Calculated properties

monoclinic Rh$_{2}$Pt$_{4}$In$_{7}$Sn [Pm], ε_[100] = -1.6%, uniaxial by PBEsol => electronic density of states near the Fermi level (within about 0.4 eV) 0.479 states/eV per atom, E(ε) − E(0) 0.404 meV atom⁻¹, tension-positive uniaxial stress -0.355 GPa
triclinic YZr$_{4}$O$_{9}$ [P1], under an applied pressure of 7.5 GPa by MS-PBEl => electronic density of states near the Fermi level (within about 0.4 eV) 0.270 states/eV per atom
LaGe3 [R-3m], neutral La vacancy (site 2 of 2), 48-atom cell by WC => electronic density of states near the Fermi level (within about 0.4 eV) 0.445 states/eV per atom
TiAl2 [I41/amd], Mg substituting for Ti, 25% Mg by rVV10 => electronic density of states near the Fermi level (within about 0.4 eV) 0.446 states/eV per atom
orthorhombic FeCoPtNi [Pmmm], copper on the cobalt site (Cu$_\text{Co}$), 12.5% Cu doping by PBEsol => electronic density of states near the Fermi level (within about 0.4 eV) 0.840 states/eV per atom, spin polarization near the Fermi level -37.94 %, total spin magnetic moment of the cell 42.98 μB, maximum local spin moment 2.881 μB
trigonal CsNaHgF$_{6}$ [P312], neutral oxygen interstitial (O$_\text{i}$), 27-atom supercell by PBEsol => electronic density of states near the Fermi level (within about 0.4 eV) 0.411 states/eV per atom
A15 triniobium aluminide, cadmium on the aluminum site (Cd$_\text{Al}$), 12.5% Cd doping by HSE12s => electronic density of states near the Fermi level (within about 0.4 eV) 0.999 states/eV per atom
tetragonal Ni$_{2}$CuIn [P4/mmm] by r2SCAN => electronic density of states near the Fermi level (within about 0.4 eV) 0.465 states/eV per atom